Simulation summary

Q: What does r2SCAN give for 54R-ZnS?
A: The electron occupation of the 3d subshell per zinc atom is 10, the occupied Zn 3d band center relative to the valence band maximum is -6.13 eV, the electron occupation of the 3p subshell per sulfur atom is 5.2 and the occupied S 3p band center relative to the valence band maximum is -2.63 eV.

Task: estimate the r2SCAN result for Mn₂CoRh₉ [P4/mmm].
Answer: electron occupation of the 3d subshell per manganese atom 5.5, mean energy of the filled manganese 3d states measured from the Fermi level -2.90 eV, electron occupation of the 3d subshell per cobalt atom 7.5, mean energy of the filled cobalt 3d states measured from the Fermi level -3.05 eV, electron occupation of the 4d subshell per rhodium atom 8.3 and mean energy of the filled rhodium 4d states measured from the Fermi level -2.91 eV

Q: What does r2SCAN give for Y₂CoIr₃Ge₄ [P4̄m2]?
A: The electron occupation of the 4s subshell per germanium atom is 1.4, the mean energy of the filled germanium 4s states measured from the Fermi level is -9.59 eV, the electron occupation of the 4p subshell per germanium atom is 2.9 and the mean energy of the filled germanium 4p states measured from the Fermi level is -4.04 eV.

Task: estimate the r2SCAN result for YAg2Zn5 [Immm].
Answer: electron occupation of the 4d subshell per yttrium atom 2.5, mean energy of the filled yttrium 4d states measured from the Fermi level -2.00 eV, electron occupation of the 4d subshell per silver atom 9.8, mean energy of the filled silver 4d states measured from the Fermi level -5.34 eV, electron occupation of the 3d subshell per zinc atom 10 and mean energy of the filled zinc 3d states measured from the Fermi level -7.54 eV